{"formula": "cerium hexaboride (CeB6)", "sg": "Pm-3m", "experiment": "C44 79 GPa (CsCl-type)", "xc": "BLYP", "single-crystal elastic constant C33 [GPa]": 451, "single-crystal elastic constant C44 [GPa]": 76.8, "single-crystal elastic constant C66 [GPa]": 76.8}
{"formula": "Sr3Ce2ZrAs6", "sg": "C2/m", "xc": "r²SCAN+rVV10", "number of 5d electrons per cerium atom in filled states": 2.3, "number of 4f electrons per cerium atom in filled states": 1.0, "centre of gravity of the occupied Ce 4f states with respect to the top of the valence band [eV]": -0.62, "number of 4d electrons per zirconium atom in filled states": 2.7, "number of 4s electrons per arsenic atom in filled states": 1.6, "centre of gravity of the occupied As 4s states with respect to the top of the valence band [eV]": -9.59}
{"formula": "CeAcSbO2", "sg": "I4mm", "xc": "r2SCAN meta-GGA", "bulk modulus [GPa]": 57}
{"formula": "LaSc3As2P2", "sg": "Cmm2", "case": "2:2 superlattice", "xc": "r2SCAN meta-GGA", "avg. distance from P to its 6 NNs [Å]": 2.781}
{"formula": "Hg2SnSiAs4", "sg": "I-4", "case": "temp. 600 K", "xc": "r²SCAN+rVV10", "heat-carrier mean free path (median) [nm]": 4.4, "median vg (heat carriers) [km/s]": 1.5, "median lifetime of heat-carrying phonons [ps]": 3.0}
{"formula": "Ta2Ru3Al", "sg": "P4/mmm", "case": "(101) surface, 8.8 Å film", "xc": "HSE06 hybrid DFT", "calculated energy gap [eV]": 0.0}
{"formula": "Ni5PbSi", "sg": "P4/mmm", "xc": "r2SCAN meta-GGA", "electronic DOS in a window of about ±0.2 eV centered on the Fermi energy [states/eV per atom]": 0.237}
{"formula": "HfZr2O", "sg": "Cmmm", "xc": "AM05", "V/N [Å³/atom]": 17}
{"formula": "CaZrHf2O7", "sg": "C2", "case": "under biaxial strain of -1% in the (001) plane", "xc": "PET-MAD-S 1.6 (machine-learned potential)", "lowest optical phonon frequency at Γ (imaginary shown as negative) [cm-1]": 23.49}
{"formula": "TaCr2C2", "sg": "R-3m", "xc": "RPA@r²SCAN", "E_f [eV atom⁻¹]": -0.3}
{"formula": "CaCrO(AsO4)", "sg": "P2_12_12_1", "xc": "HSE06 hybrid DFT", "calculated smallest direct gap [eV]": 3.64}
{"formula": "Ba6RhAu2O", "sg": "P2_1/c", "xc": "r2SCAN meta-GGA", "ρλ along the worst axis [×10⁻¹⁶ Ω m²]": 47.8}
{"formula": "Cu5Zn", "sg": "P-62m", "xc": "r2SCAN meta-GGA", "volume-specific absorption cross-section σ_abs/V of a small sphere in H₂O (400–700 nm) [μm²/μm³]": 22, "volume-specific absorption cross-section σ_abs/V of a small sphere in H₂O (700–1350 nm) [μm²/μm³]": 2.4}
{"formula": "NaLiH4O2BrI", "sg": "Pm", "xc": "DFT-LDA", "V/N [Å³/atom]": 14}
{"formula": "Ta3NiRu2", "sg": "Cmmm", "xc": "r2SCAN meta-GGA", "main component Vzz of the EFG tensor at Ni [×10²¹ V/m²]": 2.07, "asymmetry parameter of the electric field gradient at Ni": 0.42, "magnitude of the Ni quadrupole coupling constant [MHz]": 8.10, "highest-frequency Ni NQR line [MHz]": 4.17}
{"formula": "Eu3Rh", "sg": "Pnma", "xc": "r2SCAN meta-GGA", "d ln M/d ln V": 0.01, "hydrostatic bulk modulus [GPa]": 30.1}
{"formula": "C19H9F6O3P", "sg": "R-3c", "case": "Cl_F, host decomposition products as atomic reservoirs", "xc": "r²SCAN+rVV10 with HSE06 band edges", "formation energy in the 0 charge state with the Fermi level at the valence band maximum [eV]": 0.64}
{"formula": "AgScHfS4", "sg": "Imma", "case": "conduction electrons", "xc": "HSE06 with spin–orbit coupling", "peak thermoelectric power factor per relaxation time at 300 K for a thermopower magnitude of 100 μV/K or more [×10¹⁰ W/(m K² s)]": 3.5, "peak thermoelectric power factor per relaxation time at 600 K for a thermopower magnitude of 100 μV/K or more [×10¹⁰ W/(m K² s)]": 25}
{"formula": "C12H22O6Zn", "sg": "P-1", "xc": "r²SCAN+rVV10 shifted to the HSE06 gap", "principal refractive index at 589 nm (31° from b)": 1.52, "refractive index (589 nm, 12° from c)": 1.66, "RI at 589 nm (vibration direction 41° from a)": 1.82}
{"formula": "Ti0.741Hf0.259Se2", "sg": "P-3m1", "case": "statistically disordered mixed crystal", "xc": "r²SCAN+rVV10", "V/N [Å³/atom]": 23}
{"formula": "thallium titanyl phosphate (TlTiO(PO4))", "sg": "Pna2_1", "xc": "r²SCANh", "E_f [eV atom⁻¹]": -2.6}
{"formula": "KGaSiS4", "sg": "I-4", "xc": "HSE06 hybrid DFT", "lowest optical phonon frequency at Γ (imaginary shown as negative) [cm-1]": 78.34}
{"formula": "In4BP5", "sg": "R3m", "xc": "HSE06 hybrid DFT", "remark": "doubtful", "calculated min. direct gap [eV]": 0.372}
{"formula": "Ta5Nb4", "sg": "Fmmm", "case": "-2.25% uniaxial strain along [010]", "xc": "DFT (PBEsol)", "V/N [Å³/atom]": 17}
{"formula": "PtVS2", "sg": "R-3m", "xc": "r2SCAN meta-GGA", "plasma frequency ωp [eV]": 3.82, "r.m.s. Fermi speed [×10⁵ m/s]": 5.23, "ρ·λ [×10⁻¹⁶ Ω m²]": 19.7, "minimum plasma energy ħω_p [eV]": 2.28, "largest intraband plasma frequency [eV]": 4.39, "product of resistivity and electron mean free path along the most favourable axis [×10⁻¹⁶ Ω m²]": 15.9}
{"formula": "Ba2ZrPdO6", "sg": "Fm-3m", "xc": "HSE06 hybrid DFT", "E_f [eV atom⁻¹]": -2.4}
{"formula": "BaPd", "sg": "Cmcm", "xc": "r2SCAN meta-GGA", "mean phonon frequency [cm-1]": 73, "first-moment Debye temperature [K]": 140, "largest phonon band gap [cm-1]": 0, "phonon zero-point energy EZP [meV/atom]": 13.6, "specific heat at constant volume at 298 K [J/g·K]": 0.202}
{"formula": "Sr4CmTi5O15", "sg": "C2/m", "xc": "r²SCAN+U", "N(EF) with SOC [per eV per atom]": 0.15}
{"formula": "C7H4AgBrO3", "sg": "P2_1/c", "xc": "r²SCAN+rVV10", "number of 2p electrons per oxygen atom in filled states": 4.7, "centre of gravity of the occupied O 2p states with respect to the top of the valence band [eV]": -4.48, "number of 4p electrons per bromine atom in filled states": 5.0, "centre of gravity of the occupied Br 4p states with respect to the top of the valence band [eV]": -2.94}
{"formula": "rhombohedral elemental antimony", "sg": "R-3m", "experiment": "bulk modulus 38.3 GPa (298 K)", "xc": "vdW-DF3-opt2, Reuss's bound, as under hydrostatic pressure", "bulk modulus [GPa]": 36}
{"formula": "Sr4Cu6F19", "sg": "I23", "xc": "r²SCAN+U", "E_f [eV atom⁻¹]": -2.8}
{"formula": "Tl2Ba2Ca3Cu4O12", "sg": "I4/mmm", "xc": "r²SCAN+U", "size of the spin moment per copper atom with spin-orbit interaction included [μB]": 0.55}